- AgCl3Pb [No. 161]: r2SCAN+rVV10 unit cell volume (hexagonal axes, Z = 6) 812.1 Å³, volume per atom 27.07 Å³
- La2GeB2O8 [Pbcn]: r2SCAN unit cell volume 611.5 Å³, number of formula units Z 4
- C3Si5 [No. 6]: r2SCAN volume of the conventional unit cell (8 atoms) 99.77 Å³, volume per atom 12.47 Å³
- La3MgY2 [No. 123]: MACE-MPA-0 (machine-learned potential) unit cell volume 203.4 Å³, number of formula units Z 1
- CdCu [No. 123]: PBEsol unit-cell volume (2 atoms) 30.66 Å³, volume per atom 15.33 Å³
- Ni2Pt2Al3Si5 [Fmm2]: MACE-MPA-0 (machine-learned potential) unit cell volume 731.2 Å³, number of formula units Z 4
- MoRu6W [No. 164]: PBEsol cell volume 221.2 Å³, number of formula units Z 2, volume per atom 13.82 Å³
- AgSSeY [No. 35]: r2SCAN conventional cell volume (Z = 4) 371.2 Å³
- HfN6Ti4Zr [No. 123]: r2SCAN volume of the unit cell 125.0 Å³, number of formula units Z 1
- Sm10Te19 [No. 86]: r2SCAN+rVV10 conventional cell volume (58 atoms) 1757 Å³, volume per atom 30.29 Å³
- InAl3Sb2P2 [P3m1]: r2SCAN unit cell volume 208.9 Å³, number of atoms in the cell 8
- HfNbO6Pb2 [No. 123]: PBE volume of the conventional unit cell (Z = 1) 139.8 Å³
- Mg4PbS3Se2 [No. 12]: SOGGA unit cell volume 400.9 Å³, number of atoms in the cell 20
- GeSiW [No. 65]: r2SCAN cell volume 170.9 Å³, number of atoms in the cell 12
- Y2RhGa3 [P63/mmc]: r2SCAN+rVV10 unit cell volume 221.5 Å³, number of formula units Z 2
- RuTi4 [No. 87]: PET-MAD-S 1.6 (machine-learned potential) unit cell volume (Z = 2) 163.0 Å³
- SrNiSi3 [I4mm]: r2SCAN unit cell volume 170.2 Å³, number of formula units Z 2
- Ba4Ge4MgSr3 [No. 6]: PBEsol cell volume V (12 atoms) 396.9 Å³
- Li6NiPb2 [No. 189]: PBEsol unit cell volume 161.6 Å³, number of atoms in the cell 9
- Ca2MgPd2 [No. 71]: HSE06 volume of the unit cell 230.6 Å³, number of formula units Z 2, volume per atom 23.06 Å³
- C6HfTa5 [No. 164]: PET-OMat-S (machine-learned potential) cell volume (Z = 1) 136.9 Å³
- CoFe2Pt [No. 139]: BEEF-vdW cell volume 103.2 Å³, number of atoms in the cell 8, volume per atom 12.90 Å³
- AsSc2Te [No. 194]: r2SCAN+rVV10 cell volume V 180.6 Å³, number of formula units Z 2
- FrNiVF6 [Imma]: r2SCAN+U cell volume (36 atoms) 565.9 Å³, volume per atom 15.72 Å³